{"compound": "rocksalt strontium selenide", "space_group": "Fm3̄m", "expt.": "band gap 3.81 eV (NaCl structure, 2 K, indirect, X-Gamma)", "method": "HSE06@PBE", "theoretical E_g [eV]": 3.08}
{"compound": "Rb₂Sn₂O₃", "space_group": "Pmmn", "method": "r2SCAN+rVV10", "crystallographic density D_x [g cm⁻³]": 4.80, "E_hull (compound itself excluded from the hull) [meV atom⁻¹]": -54, "atomisation energy per atom [eV/atom]": 4.07}